DFT results

We ran r²SCAN with HSE06 band edges on O-site F in Ag2VO2(AsO4) (space group P-1) (2i site, fractional coordinates 0.17, 1.0, 0.26, growth regime where this defect forms most readily) and found that its defect formation energy E^f for a mid-gap Fermi level is 0.82 eV.
When Sn2SiSe3S (space group Cm) is calculated with B3LYP, the calculated band-gap energy is 1.74 eV.
We ran r²SCAN+rVV10 on La6Te3SeS2 (space group C2/m) and found that its single-crystal elastic constant C44 is 55.9 GPa, its single-crystal elastic constant C55 is 55.7 GPa, its single-crystal elastic constant C66 is 35.7 GPa, its single-crystal elastic constant C15 is -26.9 GPa, its single-crystal elastic constant C25 is 27.1 GPa and its single-crystal elastic constant C35 is 0.0 GPa.
When Ti2ZnC (space group R-3m) is calculated with r2SCAN, the Bader partial charge averaged over Ti sites is 1.47 e, the Bader partial charge averaged over Zn sites is -0.88 e and the Bader partial charge averaged over C sites is -2.06 e.
We ran r2SCAN on SrNiGe2 (space group Cmcm) and found that its high-energy cut-off of the phonon spectrum is 30 meV.
When La3Pt4In7 (space group C2/m) is calculated with r2SCAN, the per-atom electron population of the occupied La(5d) states is 2.1, the La 5d-band center vs. EF (occupied states) is -2.57 eV, the per-atom electron population of the occupied La(4f) states is 0.2, the La 4f-band center vs. EF (occupied states) is -1.84 eV, the per-atom electron population of the occupied Pt(5d) states is 9.0 and the Pt 5d-band center vs. EF (occupied states) is -3.31 eV.
We ran r2SCAN on TaV2Sn (space group P4/mmm) and found that its volume-normalized absorption cross section of a small nanosphere in water (400–700 nm) is 11 μm²/μm³ and its volume-normalized absorption cross section of a small nanosphere in water (700–1350 nm) is 3.7 μm²/μm³.
When AgNbO(SeO3)2 (space group Cmcm) is calculated with r²SCAN+SOC (remark: The holes are so heavy that they may hop rather than move in bands, which the calculation assumes), the Seebeck tensor component Saa at 900 K without doping is -572 μV/K, the intrinsic b-axis thermopower at 900 K is 274 μV/K and the intrinsic c-axis thermopower at 900 K is -976 μV/K.